Computed values

Within r²SCAN+rVV10 with HSE06 band edges, the zinc vacancy (V_Zn) in ordered Cd0.5Zn0.5Se (space group P3m1) is found to have a unpaired electrons (charge +2) of 0.00, a unpaired electrons (charge 0) of 0.00, a unpaired electrons (charge -1) of 1 and a unpaired electrons (charge -2) of 0.00. Cd2PbRb2Se4 (space group C2/m) (at 2 GPa) was studied in HSE06, where its calculated band gap equals 1.99 eV. Within r²SCAN, CaIrO6Pt (space group P-31c) (at 300 K) is found to have a median speed (heat carriers along the worst direction) of 1.3 km/s and a median lifetime (heat carriers along the worst direction) of 19 ps. Within r²SCAN, CdS4Sc2 thiospinel is found to have a shear modulus of 26.8 GPa, a Young's modulus of 72.1 GPa, a Poisson ratio of 0.34, a density of 3.51 g/cm³, a hydrostatic bulk modulus of 76.8 GPa and a universal anisotropy index of 0.80. Within r²SCAN, CoGaNb (space group P-62m) is found to have a shear modulus of 99.4 GPa, a Young's modulus of 254 GPa, a Poisson ratio of 0.28, a density of 8.69 g/cm³, a hydrostatic bulk modulus of 191 GPa and a universal anisotropy index of 0.24. Pd4Pt4Te (space group I4/mmm) was studied in r²SCAN, where its colour CIELAB (L*) equals 87, its colour CIELAB (a*) equals 1, its colour CIELAB (b*) equals 5 and its colour CIELAB (C*) equals 5. The oxygen vacancy (V_O) in BaO9Te4 (space group C2/c) (site 8f at 0.01 0.5 0.06) was studied in r²SCAN with HSE06 band edges (remark: further charges may be stable), where its zero phonon line (electron capture at charge +2) equals 2.22 eV, its relaxation energy (electron capture at charge +2) equals 1.40 eV, its mean phonon energy (electron capture at charge +2) equals 32 meV, its classical barrier to nonradiative capture (electron capture at charge +2) equals 0.12 eV, its emission peak if radiative (electron capture at charge +2) equals 0.82 eV and its emission width at 300 K (electron capture at charge +2) equals 0.67 eV. AgKNpS3 (space group Cmcm) was studied in r²SCAN, where its elastic constant (C11) equals 92.3 GPa, its elastic constant (C12) equals 16.8 GPa, its elastic constant (C13) equals 15.1 GPa, its elastic constant (C22) equals 36.6 GPa, its elastic constant (C23) equals 12.9 GPa and its elastic constant (C33) equals 114 GPa. CaO7Si2V (space group C2) was studied in r²SCAN+U, where its hole mass (at 22° from [101]) equals 4.9 m_e, its hole mass (along b) equals 11 m_e and its hole mass (along [10−1]) equals 34 m_e. Within r²SCAN+rVV10, FeNi3(100) [Pm-3m]/ScB2(11-20) [P6/mmm] is found to have a work of separation of 4.38 J/m², a shortest distance across of 2.07 Å and a contact potential of 0.94 eV. Within r²SCAN, CoSnZn (space group Cmcm) is found to have a largest spin moment within a sphere of 0.98 μB. Within r²SCAN, Mg4PdPtSi2 (space group P-6m2) is found to have an elastic constant (C11) of 223 GPa, an elastic constant (C12) of 96.8 GPa, an elastic constant (C13) of 36.3 GPa, an elastic constant (C33) of 146 GPa and an elastic constant (C44) of 54.9 GPa. alpha-O5V2 (space group Pmmn) was studied in r²SCAN, where its net moment equals 0.00 μB/atom. C5H6F6O2 (space group P1) was studied in r²SCAN with spin–orbit coupling, where its valence spin splitting equals 0.00 meV and its conduction spin splitting equals 0.00 meV. Within HSE06, ordered Cs0.5K0.5TiBr4 (space group P-1) is found to have a calculated band gap of 2.41 eV. a (110)-oriented AlIn2N3 surface (space group Cmc21) (top layer N, then In, from the bulk band edges) was studied in HSE06, where its surface electron affinity equals 3.98 eV.